PET-MAD-S 1.6 (machine-learned potential) gives AuIn5S8 (gold indium sulfide) (F-43m) a volume of the unit cell of 1277 Å³ and a number of atoms in the cell of 56.
PBE gives Ba2SnSb4 (barium tin antimonide) (P-4m2) a conventional cell volume (7 atoms) of 254.2 Å³ and a volume per atom of 36.31 Å³.
PBEsol predicts that CdBe5Se6 (cadmium beryllium selenide) (P3m1) has a cell volume of 222.6 Å³, a number of atoms in the cell of 12 and a volume per atom of 18.55 Å³.
r2SCAN gives LiMn2As2 (lithium manganese arsenide) (I4/mmm) a conventional cell volume of 187.3 Å³ and a number of atoms in the cell of 10.
r2SCAN predicts that C15 HfCr2 has a conventional cell volume (24 atoms) of 351.0 Å³ and a volume per atom of 14.63 Å³.
MACE-MPA-0 (machine-learned potential) predicts that intermetallic HfW (P2_1/m) has a unit cell volume (Z = 2) of 74.22 Å³.
r2SCAN gives intermetallic Ba5CuZn4 (P4/mmm) a unit cell volume (Z = 1) of 331.5 Å³ and a volume per atom of 33.15 Å³.
r²SCAN+rVV10 predicts that Be5Te3Se2 (I-4m2) has a volume of the unit cell (20 atoms) of 406.6 Å³.
WC gives LiBaCoH6 (F-43m) a unit cell volume of 402.4 Å³ and a number of atoms in the cell of 36.
PET-OMAD-S+D3(BJ) (machine-learned potential) predicts that ZB GaAs has a conventional cell volume of 176.0 Å³ and a number of atoms in the cell of 8.
HSE06 gives intermetallic HgAu5Cu2 (I4/mmm) a unit cell volume of 267.4 Å³, a number of formula units Z of 2 and a volume per atom of 16.71 Å³.
PBEsol predicts that Y2InBiO7 (Ama2) has a conventional cell volume (Z = 4) of 588.4 Å³ and a volume per atom of 13.37 Å³.